DFT results

Q: What does DFT-r2SCAN give for PbCdF6 [R-3]?
A: The conduction-band density-of-states effective mass is 0.63 m0, the effective density of states at the conduction band edge at 300 K is 1.3e+19 cm⁻³, the effective hole mass is 2.3 m0, the density-of-states mass m$_{d}$* for holes is 11 m0, the N$_{v}$ at 300 K is 9e+20 cm⁻³ and the valence-band separation E$_{v1}$ − E$_{v2}$ is 0.00 eV.

Task: estimate the r2SCAN+U result for Mn$_{2}$Er$_{2}$O$_{7}$ pyrochlore.
Answer: conduction-band density-of-states effective mass 1.0 m0, effective density of states at the conduction band edge at 300 K 2.6e+19 cm⁻³, CB1–CB2 separation within the CBM spin channel 0.00 eV, E$_{CBM}$(opposite spin) − E$_{CBM}$ 1.26 eV, effective hole mass 1.7 m0 and density-of-states mass m$_{d}$* for holes 4.5 m0

Q: What does r2SCAN+U give for NbMnSr$_{2}$O$_{6}$ [I4/m]?
A: The conduction-band density-of-states effective mass is 0.57 m0, the effective density of states at the conduction band edge at 300 K is 1.1e+19 cm⁻³, the effective hole mass is 0.76 m0, the density-of-states mass m$_{d}$* for holes is 2.9 m0 and the N$_{v}$ at 300 K is 1.3e+20 cm⁻³.

Q: What does r2SCAN+rVV10 give for Rb4Dy3NpS8 [R-3m]?
A: The conduction-band density-of-states effective mass is 0.57 m0, the effective density of states at the conduction band edge at 300 K is 1.1e+19 cm⁻³, the CB1–CB2 separation within the CBM spin channel is 0.01 eV, the E$_{CBM}$(opposite spin) − E$_{CBM}$ is 0.13 eV, the effective hole mass is 2.1 m0 and the density-of-states mass m$_{d}$* for holes is 2.6 m0.

Task: estimate the DFT-r2SCAN result for Li2SiOS2 [Cmc21].
Answer: conduction-band density-of-states effective mass 0.97 m0, effective density of states at the conduction band edge at 300 K 2.4e+19 cm⁻³, energy of the next conduction band above the lowest one 1.35 eV, effective hole mass 1.4 m0, density-of-states mass m$_{d}$* for holes 1.8 m0 and N$_{v}$ at 300 K 6.2e+19 cm⁻³

Q: What does r2SCAN+rVV10 give for OsF6 [Pnma]?
A: The conduction-band density-of-states effective mass is 22 m0, the effective density of states at the conduction band edge at 300 K is 2.6e+21 cm⁻³, the CB1–CB2 separation within the CBM spin channel is 0.00 eV, the effective hole mass is 31 m0, the density-of-states mass m$_{d}$* for holes is 17 m0 and the N$_{v}$ at 300 K is 1.7e+21 cm⁻³.

Task: estimate the r2SCAN+U result for V$_{2}$CrO$_{6}$ [P$\bar{1}$].
Answer: conduction-band density-of-states effective mass 7.4 m0, effective density of states at the conduction band edge at 300 K 5.1e+20 cm⁻³, CB1–CB2 separation within the CBM spin channel 0.06 eV, effective hole mass 4.8 m0, density-of-states mass m$_{d}$* for holes 4.3 m0 and N$_{v}$ at 300 K 2.2e+20 cm⁻³

Q: What does r2SCAN+rVV10 give for MnSeS [R3m]?
A: The conduction-band density-of-states effective mass is 3.1 m0, the effective density of states at the conduction band edge at 300 K is 1.4e+20 cm⁻³, the CB1–CB2 separation within the CBM spin channel is 0.10 eV, the effective hole mass is 0.54 m0, the density-of-states mass m$_{d}$* for holes is 0.75 m0 and the N$_{v}$ at 300 K is 1.6e+19 cm⁻³.

Task: estimate the r2SCAN+rVV10 result for RbYGeS4 [P21/m].
Answer: conduction-band density-of-states effective mass 1.9 m0, effective density of states at the conduction band edge at 300 K 6.3e+19 cm⁻³, energy of the next conduction band above the lowest one 0.32 eV, effective hole mass 1.1 m0, density-of-states mass m$_{d}$* for holes 2.3 m0 and N$_{v}$ at 300 K 8.7e+19 cm⁻³

Q: What does DFT-r2SCAN give for AcCN$_{2}$I [P2$_{1}$/m]?
A: The conduction-band density-of-states effective mass is 1.8 m0, the effective density of states at the conduction band edge at 300 K is 5.8e+19 cm⁻³, the energy of the next conduction band above the lowest one is 0.50 eV, the effective hole mass is 0.94 m0, the density-of-states mass m$_{d}$* for holes is 1.8 m0 and the N$_{v}$ at 300 K is 5.9e+19 cm⁻³.

Task: estimate the r2SCAN+rVV10 result for MgInBr3 [Pnma].
Answer: conduction-band density-of-states effective mass 1.4 m0, effective density of states at the conduction band edge at 300 K 4.3e+19 cm⁻³, energy of the next conduction band above the lowest one 0.00 eV, effective hole mass 1.1 m0, density-of-states mass m$_{d}$* for holes 1.9 m0 and N$_{v}$ at 300 K 6.8e+19 cm⁻³

Task: estimate the DFT-r2SCAN result for tarbuttite (zinc hydroxyphosphate).
Answer: conduction-band density-of-states effective mass 0.43 m0, effective density of states at the conduction band edge at 300 K 7e+18 cm⁻³, energy of the next conduction band above the lowest one 2.90 eV, effective hole mass 3.7 m0, density-of-states mass m$_{d}$* for holes 6.8 m0 and N$_{v}$ at 300 K 4.4e+20 cm⁻³

Task: estimate the DFT-r2SCAN result for BaCrO4 [Pnma].
Answer: conduction-band density-of-states effective mass 11 m0, effective density of states at the conduction band edge at 300 K 9.4e+20 cm⁻³, energy of the next conduction band above the lowest one 0.00 eV, effective hole mass 5.1 m0, density-of-states mass m$_{d}$* for holes 9.7 m0 and N$_{v}$ at 300 K 7.6e+20 cm⁻³

Q: What does DFT-r2SCAN give for SrSeF6 [Fm-3m]?
A: The conduction-band density-of-states effective mass is 5.2 m0, the effective density of states at the conduction band edge at 300 K is 2.9e+20 cm⁻³, the energy of the next conduction band above the lowest one is 0.12 eV, the effective hole mass is 1.5 m0, the density-of-states mass m$_{d}$* for holes is 3.5 m0 and the N$_{v}$ at 300 K is 1.6e+20 cm⁻³.

Q: What does DFT-r2SCAN give for ScCuSe$_{2}$ [P3m1]?
A: The conduction-band density-of-states effective mass is 2.3 m0, the effective density of states at the conduction band edge at 300 K is 8.6e+19 cm⁻³, the energy of the next conduction band above the lowest one is 1.22 eV, the effective hole mass is 0.62 m0, the density-of-states mass m$_{d}$* for holes is 1.1 m0 and the N$_{v}$ at 300 K is 2.8e+19 cm⁻³.

Task: estimate the DFT-r2SCAN result for IrCuS$_{2}$ [R$\bar{3}$m].
Answer: conduction-band density-of-states effective mass 1.3 m0, effective density of states at the conduction band edge at 300 K 3.7e+19 cm⁻³, energy of the next conduction band above the lowest one 1.86 eV, effective hole mass 0.80 m0, density-of-states mass m$_{d}$* for holes 3.1 m0 and N$_{v}$ at 300 K 1.4e+20 cm⁻³

Q: What does r2SCAN+U give for CoSrAs$_{2}$O$_{7}$ [P2$_{1}$/c]?
A: The conduction-band density-of-states effective mass is 0.50 m0, the effective density of states at the conduction band edge at 300 K is 8.8e+18 cm⁻³, the CB1–CB2 separation within the CBM spin channel is 0.39 eV, the effective hole mass is 42 m0, the density-of-states mass m$_{d}$* for holes is 14 m0 and the N$_{v}$ at 300 K is 1.4e+21 cm⁻³.

Task: estimate the DFT-r2SCAN result for Ca$_{2}$SeS [P4/nmm].
Answer: conduction-band density-of-states effective mass 0.97 m0, effective density of states at the conduction band edge at 300 K 2.4e+19 cm⁻³, energy of the next conduction band above the lowest one 0.00 eV, effective hole mass 0.77 m0, density-of-states mass m$_{d}$* for holes 1.3 m0 and N$_{v}$ at 300 K 3.6e+19 cm⁻³

Q: What does r2SCAN+U give for UInCaCl$_{6}$ [P$\bar{3}$1c]?
A: The conduction-band density-of-states effective mass is 3.0 m0, the effective density of states at the conduction band edge at 300 K is 1.3e+20 cm⁻³, the CB1–CB2 separation within the CBM spin channel is 0.00 eV, the E$_{CBM}$(opposite spin) − E$_{CBM}$ is 0.28 eV, the density-of-states mass m$_{d}$* for holes is 31 m0 and the N$_{v}$ at 300 K is 4.4e+21 cm⁻³.

Q: What does DFT-r2SCAN give for Rb$_{2}$In$_{2}$B$_{2}$P$_{4}$O$_{18}$H$_{2}$ [P$\bar{1}$]?
A: The conduction-band density-of-states effective mass is 0.61 m0, the effective density of states at the conduction band edge at 300 K is 1.2e+19 cm⁻³, the energy of the next conduction band above the lowest one is 1.16 eV, the effective hole mass is 8.0 m0, the density-of-states mass m$_{d}$* for holes is 8.5 m0 and the N$_{v}$ at 300 K is 6.2e+20 cm⁻³.

Q: What does DFT-r2SCAN give for bismuth orthoborate (BiBO$_{3}$) [R$\bar{3}$c]?
A: The conduction-band density-of-states effective mass is 1.8 m0, the effective density of states at the conduction band edge at 300 K is 6.3e+19 cm⁻³, the energy of the next conduction band above the lowest one is 0.63 eV, the effective hole mass is 0.78 m0, the density-of-states mass m$_{d}$* for holes is 0.78 m0 and the N$_{v}$ at 300 K is 1.7e+19 cm⁻³.

Q: What does r2SCAN+rVV10 give for KLaPaS4 [Imma]?
A: The conduction-band density-of-states effective mass is 1.2 m0, the effective density of states at the conduction band edge at 300 K is 3.1e+19 cm⁻³, the CB1–CB2 separation within the CBM spin channel is 0.00 eV, the E$_{CBM}$(opposite spin) − E$_{CBM}$ is 0.16 eV, the effective hole mass is 25 m0 and the density-of-states mass m$_{d}$* for holes is 7.4 m0.

Q: What does DFT-r2SCAN give for PdNaKH$_{4}$ [I$\bar{4}$m2]?
A: The conduction-band density-of-states effective mass is 0.66 m0, the effective density of states at the conduction band edge at 300 K is 1.3e+19 cm⁻³, the energy of the next conduction band above the lowest one is 1.84 eV, the effective hole mass is 4.3 m0, the density-of-states mass m$_{d}$* for holes is 8.2 m0 and the N$_{v}$ at 300 K is 5.9e+20 cm⁻³.

Task: estimate the r2SCAN+rVV10 result for LiNa$_{2}$SbCl$_{6}$ [R3].
Answer: conduction-band density-of-states effective mass 6.6 m0, effective density of states at the conduction band edge at 300 K 4.2e+20 cm⁻³, energy of the next conduction band above the lowest one 0.03 eV, effective hole mass 5.5 m0, density-of-states mass m$_{d}$* for holes 13 m0 and N$_{v}$ at 300 K 1.1e+21 cm⁻³